Calculated properties

Al₃Ni₃Si₄ (No. 229) was studied in PBE, where its unit cell volume equals 547.6 Å³ and its number of atoms in the cell equals 40.
AgAsBa (No. 194) was studied in PET-OMAD-S (machine-learned potential), where its unit cell volume (Z = 2) equals 161.4 Å³ and its volume per atom equals 26.90 Å³.
Cu₃La₂NaP₃ (No. 193) was studied in r2SCAN, where its cell volume V equals 352.4 Å³, its number of formula units Z equals 2 and its volume per atom equals 19.58 Å³.
Fe₄NbSc (No. 187) was studied in PET-OMat-S (machine-learned potential), where its cell volume V (12 atoms) equals 163.0 Å³.
Co₄Ga₃Ge (No. 123) was studied in r2SCAN, where its volume of the unit cell equals 93.70 Å³, its number of atoms in the cell equals 8 and its volume per atom equals 11.71 Å³.
SSeW (No. 187) was studied in PBE+D3(BJ), where its volume of the unit cell (6 atoms) equals 111.5 Å³ and its volume per atom equals 18.59 Å³.
Within OFR2, cubic perovskite BaMoO₃ is found to have a volume of the unit cell (Z = 1) of 65.01 Å³ and a volume per atom of 13.00 Å³.
Within PET-OMAD-S (machine-learned potential), BeZn2SeTe2 (P3m1) is found to have a unit cell volume (6 atoms) of 144.7 Å³.